At the r2SCAN meta-GGA level, tetragonal PdO [P4_2/mmc] shows a computed electronic band gap of 0.00 eV. In experiments on PdO (P42/mmc), the optical gap is 0.6 eV (298 K, diffuse reflectance). According to HSE06 hybrid DFT, Hg2Nb2O7 [Fd-3m] has a computed electronic band gap of 2.05 eV. When it is measured, the band gap is 1.8 eV (n-type electrode). According to DFT (PBEsol), Mg4NbPN6 [Cm] has a computed electronic band gap of 2.29 eV. According to HSE06 hybrid DFT, NaSrLaZn3O6 [P1] has a computed electronic band gap of 3.99 eV. According to r²SCAN+rVV10, TiCo2Ni [P4/mmm] (remark: doubtful) has a computed electronic band gap of 0.00 eV. At the HSE06 hybrid DFT level, Al4As2O9 [Pbam] shows a computed electronic band gap of 5.23 eV. At the r2SCAN meta-GGA level, Mg2Pd6Te [P-62m] shows a computed electronic band gap of 0.00 eV. At the HSE06 hybrid DFT level, SnGe5Se12 [C2] (+2% [100] uniaxial strain) shows a computed electronic band gap of 2.50 eV. At the r2SCAN meta-GGA level, Cs2SO4 [Pnma] shows a computed electronic band gap of 6.03 eV. At the r²SCAN+rVV10 level, C4H6AgN3O3S [P-1] shows a computed electronic band gap of 2.88 eV. According to HSE06 hybrid DFT, NaAsTeO5 [P-1] has a computed electronic band gap of 4.64 eV. According to r2SCAN meta-GGA, Pd2Pt6Ga [P4_2/mnm] has a computed electronic band gap of 0.00 eV. At the DFT-LDA level, Zr2SSeTe2 [Imm2] (remark: doubtful: the gap is so narrow that the bands may be crossed or inverted) shows a computed electronic band gap of 0.03 eV. At the HSEsol level, Ti3Pd2Ni2P4 [Pm] shows a computed electronic band gap of 0.00 eV. According to r2SCAN meta-GGA, Ti6Al2N [P-3m1] has a computed electronic band gap of 0.00 eV. At the rev-vdW-DF2 level, LaSnBi [P4/nmm] shows a computed electronic band gap of 0.00 eV. At the HSE06 hybrid DFT level, Pd3PtCu4 [P4/mmm] (P4/mmm atomic arrangement with 50% mixed pairs) shows a computed electronic band gap of 0.00 eV. According to HSE06 hybrid DFT, SiS2 [C2] has a computed electronic band gap of 3.71 eV. According to HSE06 hybrid DFT, Ba3SrHf2SeS7 [P1] has a computed electronic band gap of 3.74 eV. At the DFT (PBEsol) level, antiperovskite Sr3SnO [Pm-3m] shows a computed electronic band gap of 0.00 eV. According to r²SCAN+U+rVV10, Rb3VCl7 [P4/mbm] has a computed electronic band gap of 0.89 eV. At the HSE06 hybrid DFT level, FrRb2SiF7 [P4/mbm] shows a computed electronic band gap of 7.23 eV. At the HSE06 hybrid DFT level, C5H5NICl [P-1] shows a computed electronic band gap of 2.92 eV. At the r²SCAN+rVV10 level, Y4Al4O11 [P1] shows a computed electronic band gap of 2.18 eV.